Calculated properties

At the r2SCAN+rVV10 level, CaLa5P6 (space group C2/m) shows an average interband contribution to Im(ε) in the 800–2500 nm range of 7.2. At the r²SCAN level, tetragonal Pt$_{5}$NiFe$_{4}$ (space group P4/mmm) shows an average interband contribution to Im(ε) in the 800–2500 nm range of 25. At the r²SCAN level, orthorhombic Ga$_{6}$Ir$_{5}$Ru (space group Immm) shows an average interband contribution to Im(ε) in the 800–2500 nm range of 18. At the r²SCAN level, orthorhombic IrScSb (space group Pnma) shows an average interband contribution to Im(ε) in the 800–2500 nm range of 24. At the r2SCAN+rVV10 level, monoclinic Sn$_{3}$Tl$_{2}$Se$_{6}$ (space group C2/m) shows an average interband contribution to Im(ε) in the 800–2500 nm range of 5.7. At the r²SCAN level, hexagonal Al$_{3}$Cu$_{2}$IrHf$_{3}$ (space group P$\bar{6}$2m) shows an average interband contribution to Im(ε) in the 800–2500 nm range of 29. At the r²SCAN level, tetragonal InAuAg$_{2}$ (space group I$\bar{4}$m2) shows an average interband contribution to Im(ε) in the 800–2500 nm range of 18. According to r²SCAN, monoclinic Ru$_{2}$Sr$_{2}$P$_{2}$N (space group C2/m) has an average interband contribution to Im(ε) in the 800–2500 nm range of 22. At the r²SCAN level, SrCu2AgSb2 (space group P-3m1) shows an average interband contribution to Im(ε) in the 800–2500 nm range of 14. At the r²SCAN level, monoclinic Bi$_{2}$Rh$_{2}$La (space group P2$_{1}$/m) shows an average interband contribution to Im(ε) in the 800–2500 nm range of 34. According to r²SCAN, PtIn4Ga (space group I41/amd) has an average interband contribution to Im(ε) in the 800–2500 nm range of 34. At the r²SCAN level, tetragonal IrRh$_{3}$Ca$_{2}$Ge$_{4}$ (space group P$\bar{4}$m2) shows an average interband contribution to Im(ε) in the 800–2500 nm range of 21. According to r²SCAN, tetragonal CdDy$_{2}$Ge$_{2}$ (space group P4/mbm) has an average interband contribution to Im(ε) in the 800–2500 nm range of 20. At the r²SCAN level, orthorhombic Pd$_{2}$GeSi (space group Pmc2$_{1}$) shows an average interband contribution to Im(ε) in the 800–2500 nm range of 25. According to r²SCAN, orthorhombic ZnScY$_{2}$ (space group Imm2) has an average interband contribution to Im(ε) in the 800–2500 nm range of 35. At the r²SCAN level, Hf2ZnIn (space group P4/mmm) shows an average interband contribution to Im(ε) in the 800–2500 nm range of 29. At the r²SCAN level, rhombohedral Rh$_{3}$NbY$_{2}$ (space group R$\bar{3}$m) shows an average interband contribution to Im(ε) in the 800–2500 nm range of 30. According to r²SCAN, rhombohedral Zn$_{17}$CaBa (space group R3m) has an average interband contribution to Im(ε) in the 800–2500 nm range of 59. According to r²SCAN, tetragonal IrCo$_{2}$Pa (space group P4/mmm) has an average interband contribution to Im(ε) in the 800–2500 nm range of 17. According to r²SCAN, Y5Si3C (space group P63/mcm) has an average interband contribution to Im(ε) in the 800–2500 nm range of 21. According to r²SCAN, tetragonal ZnPt$_{2}$TiCa (space group I$\bar{4}$m2) has an average interband contribution to Im(ε) in the 800–2500 nm range of 27. At the r²SCAN level, orthorhombic Rh$_{5}$NbSc$_{2}$ (space group Pbam) shows an average interband contribution to Im(ε) in the 800–2500 nm range of 49. At the r2SCAN+rVV10 level, tetragonal Ac$_{4}$SiS$_{3}$ (space group I4/mmm) shows an average interband contribution to Im(ε) in the 800–2500 nm range of 6.8. According to r²SCAN, monoclinic AlGaLa (space group C2/m) has an average interband contribution to Im(ε) in the 800–2500 nm range of 38. At the r²SCAN level, orthorhombic Sn$_{7}$Ni$_{2}$La$_{3}$ (space group Cmmm) shows an average interband contribution to Im(ε) in the 800–2500 nm range of 46. According to r²SCAN, orthorhombic Ni$_{4}$La$_{3}$ (space group Cmcm) has an average interband contribution to Im(ε) in the 800–2500 nm range of 39. According to r²SCAN, hexagonal Al$_{2}$InAu$_{3}$Pd$_{3}$ (space group P$\bar{6}$2m) has an average interband contribution to Im(ε) in the 800–2500 nm range of 35. At the r2SCAN+rVV10 level, hexagonal AgPdBa$_{2}$Sb$_{2}$ (space group P$\bar{6}$m2) shows an average interband contribution to Im(ε) in the 800–2500 nm range of 8.8. At the r²SCAN level, tetragonal CuRu$_{2}$La$_{3}$ (space group P4/mmm) shows an average interband contribution to Im(ε) in the 800–2500 nm range of 39. At the r²SCAN level, Cu3Au3Ga2 (space group R32) shows an average interband contribution to Im(ε) in the 800–2500 nm range of 35. At the r²SCAN level, beta-PdH shows an average interband contribution to Im(ε) in the 800–2500 nm range of 8.3. According to r²SCAN, trigonal Ga$_{2}$CrNb$_{3}$C$_{2}$ (space group P3m1) has an average interband contribution to Im(ε) in the 800–2500 nm range of 34.